monoclinic SnPbK2Br2Cl4 in P21/c / r2SCAN+rVV10 / volume of the conventional unit cell (Z = 2) 628.6 Å³
monoclinic Mn5Te4O12Cl2 in P21/c / r2SCAN+U+rVV10 / volume of the conventional unit cell (46 atoms) 713.9 Å³
cubic CuPd2As in Fm-3m / r2SCAN meta-GGA / volume of the conventional unit cell (16 atoms) 229.8 Å³
orthorhombic UAg2O4 in Cmmm / r2SCAN+D3(BJ) / volume of the conventional unit cell 226.7 Å³ / number of formula units Z 2
tetragonal GaBAs2 in P-4m2 / PET-MAD-S 1.6 (machine-learned potential) / volume of the conventional unit cell 71.62 Å³ / number of formula units Z 1
β-cristobalite silicon(IV) oxide in I-42d / DFT-LDA / volume of the conventional unit cell (Z = 4) 175.6 Å³
tetragonal Zn5Au4Rh in P4/mmm / r2SCAN meta-GGA / volume of the conventional unit cell 151.4 Å³ / number of atoms in the cell 10
orthorhombic PtIr5W6 in Pmm2 / r2SCAN meta-GGA / volume of the conventional unit cell 180.0 Å³ / number of atoms in the cell 12
CuCr2Se3Cl in P41 / r2SCANh / volume of the conventional unit cell (28 atoms) 566.7 Å³
Cd4S2SeTe in R3m / GGA-PBEsol / volume of the conventional unit cell (hexagonal axes) 665.7 Å³ / number of formula units Z 3 / volume per atom 27.74 Å³
trigonal In6N5As in P31m / N12 / volume of the conventional unit cell 204.1 Å³ / number of atoms in the cell 12 / volume per atom 17.01 Å³
cubic RhLaSe in P213 / r2SCAN+rVV10 / volume of the conventional unit cell (Z = 4) 272.4 Å³